First-principles data

We ran the Boltzmann equation for a metal (r²SCAN, scaled by Ziman's formula, with PBEsol's spin-orbit correction) on PtScZn in Cmcm and found that its r2SCAN Ziman electron-phonon resistivity at 77 K, SOC-corrected where applicable is 3.00 μΩ·cm.